Calculations on LaRh2Si2N (I4/mmm) (+4.5% biaxial strain in the (100) plane) with PET-OMAD-S (machine-learned potential) yield a softest optical mode frequency at q = 0 (negative if unstable) of 56.71 1/cm. With vdW-DF-C09, we obtain for boron iodide (P6_3/m) (at p = 2 GPa) a softest optical mode frequency at q = 0 (negative if unstable) of 43.52 1/cm. Calculations on CsRbO (R3m) with SevenNet-l3i5 (machine-learned potential) yield a softest optical mode frequency at q = 0 (negative if unstable) of 53.79 1/cm. With PBEsol, we obtain for silicon carbide (Imm2) (at p = 16 GPa) a softest optical mode frequency at q = 0 (negative if unstable) of 293.6 1/cm. With GFN1-xTB (tight binding), we obtain for Si2Ge3C (Imm2) (+1% biaxial strain in (001), no Poisson relaxation) a softest optical mode frequency at q = 0 (negative if unstable) of 78.42 1/cm. With HSE06+D3, we obtain for trigonal selenium (under biaxial strain of -1.5% in the (10-10) plane) a softest optical mode frequency at q = 0 (negative if unstable) of 87.85 1/cm. Calculations on Fe2BaC2 (I4/mmm) with MACE-MPA-0 (machine-learned potential) yield a softest optical mode frequency at q = 0 (negative if unstable) of 59.37 1/cm. With LDA, we obtain for HfTe (P-6m2) a softest optical mode frequency at q = 0 (negative if unstable) of 185.1 1/cm. Calculations on Ti4AsN2S (P-6m2) with PBEsol yield a softest optical mode frequency at q = 0 (negative if unstable) of 145.8 1/cm, a phonon-induced electrical resistivity parallel to the basal plane at room temperature of 18.13 μΩ·cm, a phonon contribution to the c-axis resistivity at room temperature of 21.83 μΩ·cm, an electron-phonon mass enhancement parameter λ of 0.286 and a mean free path l_e of conduction electrons at room temperature of 9.104 nm. With PBEsol, we obtain for Zr3Pd2Zn (P4mm) a softest optical mode frequency at q = 0 (negative if unstable) of 75.14 1/cm. With PBEsol, we obtain for aluminium niobate (P2/c) (under biaxial strain of -2% in the (100) plane) a softest optical mode frequency at q = 0 (negative if unstable) of 150.1 1/cm, a ⟨ε_∞⟩ of 5.096 and a zero-frequency electronic refractive index (directional average) of 2.257. With PBEsol, we obtain for V5Pt (C2/m) (on the lattice of Ta5Pt) a softest optical mode frequency at q = 0 (negative if unstable) of 68.84 1/cm. Calculations on CdZr4C3 (P6_3/mmc) with PET-OMAD-S (machine-learned potential) yield a softest optical mode frequency at q = 0 (negative if unstable) of 26.66 1/cm. Calculations on cadmium gallate (P-42m) with r²SCAN yield a softest optical mode frequency at q = 0 (negative if unstable) of 86.85 1/cm, an average lattice thermal conductivity at room temperature of 13.11 W m-1 K-1, a κ_lat ⊥ c at room temperature of 15.74 W m-1 K-1, a lattice contribution to the c-axis thermal conductivity at room temperature of 7.840 W m-1 K-1 and an average lattice thermal conductivity of the isotopically pure crystal at room temperature of 13.37 W m-1 K-1. With r²SCAN+D3(BJ), we obtain for Cu2ZnI4 (I-42m) a softest optical mode frequency at q = 0 (negative if unstable) of 52.34 1/cm, a ⟨ε_∞⟩ of 5.123, a zero-frequency electronic refractive index (directional average) of 2.264 and a birefringence Δn (n_e − n_o) of 0.012. With PET-OMAD-S+D3(BJ) (machine-learned potential), we obtain for La2SiBr2 (R-3m) a softest optical mode frequency at q = 0 (negative if unstable) of 59.04 1/cm. Calculations on IrCaGe3 (I4mm) with PET-OMat-S (machine-learned potential) yield a softest optical mode frequency at q = 0 (negative if unstable) of 85.21 1/cm. Calculations on sodium bismuth sulfide (R-3m) with r²SCAN yield a softest optical mode frequency at q = 0 (negative if unstable) of -78.07 1/cm, a ⟨ε_∞⟩ of 6.540, a zero-frequency electronic refractive index (directional average) of 2.557 and a birefringence Δn (n_e − n_o) of -0.839. With PBEsol, we obtain for β-beryllium nitride (under biaxial strain of +1.2% in the (0001) plane) a softest optical mode frequency at q = 0 (negative if unstable) of 218.7 1/cm. Calculations on ordered Al0.25Ga0.75SeF (P3m1) with HSE06+D3(BJ) yield a softest optical mode frequency at q = 0 (negative if unstable) of 60.49 1/cm. With PET-OMat-S (machine-learned potential), we obtain for PtNb (P4/mmm) a softest optical mode frequency at q = 0 (negative if unstable) of 132.8 1/cm. Calculations on BaZn2GeSi (I4mm) with r²SCAN yield a softest optical mode frequency at q = 0 (negative if unstable) of 60.95 1/cm. Calculations on CdY2Ag (P4/mmm) with MACE-MPA-0 (machine-learned potential) yield a softest optical mode frequency at q = 0 (negative if unstable) of 78.12 1/cm. Calculations on Pb3CdSe3Te (R3m) with PBEsol yield a softest optical mode frequency at q = 0 (negative if unstable) of 32.00 1/cm, a ⟨ε_∞⟩ of 13.38 and a zero-frequency electronic refractive index (directional average) of 3.658.